formula & space group & case & theory & result \\
\hline
SnPt$_{6}$Ca$_{2}$B & R$\bar{3}$m, #166 & - & r2SCAN & energy above hull 76 meV/atom; cohesive energy 5.54 eV/atom; states at Fermi level 0.22 per eV per atom; unenhanced Sommerfeld coefficient 5.1 mJ/(mol K²); density 12.32 g/cm³; formation energy with spin-orbit coupling -0.724 eV/atom \\
Al$_{2}$Rb$_{2}$Si$_{3}$O$_{10}$ & Fdd2, #43 & - & r2SCAN & vibrational entropy (50 K) 46 J/(mol K); vibrational entropy (100 K) 114 J/(mol K); vibrational entropy (200 K) 233 J/(mol K); vibrational entropy (298 K) 332 J/(mol K); vibrational entropy (600 K) 561 J/(mol K); vibrational entropy (1000 K) 758 J/(mol K) \\
In$_{2}$RhPd & Fm$\bar{3}$m, #225 & - & r2SCAN & lowest optical phonon at the zone centre (negative if imaginary) 104.3 cm⁻¹; mean linear thermal expansion coefficient at 300 K 15.09 10⁻⁶/K; mean Grüneisen parameter at 300 K 2.878; heat capacity at constant pressure at 300 K 102.12 J/(mol K); entropy at 298.15 K 167.88 J/(mol K) \\
Cr$_{3}$Ta$_{2}$Si & P6$_{3}$/mmc, #194 & - & r2SCAN & energy above hull 22 meV/atom; cohesive energy 5.46 eV/atom; states at Fermi level 0.31 per eV per atom; unenhanced Sommerfeld coefficient 4.38 mJ/(mol K²); density 11.13 g/cm³; formation energy with spin-orbit coupling -0.287 eV/atom \\
C$_{8}$H$_{24}$O$_{12}$Si$_{8}$ & R$\bar{3}$, #148 & - & r2SCAN+rVV10 & vibrational entropy (50 K) 83 J/(mol K); vibrational entropy (100 K) 213 J/(mol K); vibrational entropy (200 K) 458 J/(mol K); vibrational entropy (298 K) 666 J/(mol K); vibrational entropy (600 K) 1175 J/(mol K); vibrational entropy (1000 K) 1664 J/(mol K) \\
Co$_{6}$WTa & Pmm2, #25 & (001) plane strained biaxially by -2% & PBEsol+DMFT & electronic heat capacity coefficient γ 43.792 mJ/(mol K²) \\
CuNi$_{4}$ & C2/m, #12 & - & PBEsol+DMFT & electronic heat capacity coefficient γ 94.00 mJ/(mol K²) \\
Sc4MgCo3 & P4/mmm & - & r2SCAN & energy above hull 1 meV/atom; cohesive energy 4.27 eV/atom; states at Fermi level 0.33 per eV per atom; unenhanced Sommerfeld coefficient 6.24 mJ/(mol K²); density 4.48 g/cm³ \\
Ba2Ag5Ga3 & P-4m2 & - & r2SCAN & energy above hull 24 meV/atom; cohesive energy 2.98 eV/atom; states at Fermi level 0.39 per eV per atom; unenhanced Sommerfeld coefficient 9.1 mJ/(mol K²); density 7.18 g/cm³ \\
K$_{2}$Fe(SO$_{4}$)$_{2}$·2H$_{2}$O & P$\bar{1}$, #2 & - & r2SCAN+U & isochoric heat capacity (50 K) 66 J/(mol K); isochoric heat capacity (100 K) 146 J/(mol K); isochoric heat capacity (200 K) 236 J/(mol K); isochoric heat capacity (298 K) 291 J/(mol K); isochoric heat capacity (600 K) 378 J/(mol K); isochoric heat capacity (1000 K) 418 J/(mol K) \\
AgPdMg$_{2}$ & P4/mmm, #123 & - & r2SCAN & energy above hull 12 meV/atom; cohesive energy 3.05 eV/atom; states at Fermi level 0.34 per eV per atom; unenhanced Sommerfeld coefficient 3.24 mJ/(mol K²); density 6.49 g/cm³ \\
ordered Cd$_{0.8}$Zn$_{0.2}$S & R3m, #160 & - & r2SCAN & vibrational entropy (50 K) 11.8 J/(mol K); vibrational entropy (100 K) 27.6 J/(mol K); vibrational entropy (200 K) 52.8 J/(mol K); vibrational entropy (298 K) 70.6 J/(mol K); vibrational entropy (600 K) 104.0 J/(mol K); vibrational entropy (1000 K) 129.2 J/(mol K) \\
Li$_{2}$PtO$_{6}$H$_{6}$ & P$\bar{3}$, #147 & - & r2SCAN+rVV10 & isochoric heat capacity (50 K) 22 J/(mol K); isochoric heat capacity (100 K) 68 J/(mol K); isochoric heat capacity (200 K) 152 J/(mol K); isochoric heat capacity (298 K) 204 J/(mol K); isochoric heat capacity (600 K) 279 J/(mol K); isochoric heat capacity (1000 K) 314 J/(mol K) \\
Cd$_{3}$Sr$_{5}$ & I4/mcm, #140 & - & r2SCAN & energy above hull 3 meV/atom; cohesive energy 1.79 eV/atom; states at Fermi level 0.80 per eV per atom; unenhanced Sommerfeld coefficient 15.04 mJ/(mol K²); density 4.08 g/cm³ \\
Zr8Rh2FeNi & P4212 & 2 + 2 superlattice & PBEsol+DMFT & electronic heat capacity coefficient γ 38.77 mJ/(mol K²) \\
Nb$_{2}$TaGe$_{6}$ & C222, #21 & - & PBEsol+DMFT & electronic heat capacity coefficient γ 11.007 mJ/(mol K²) \\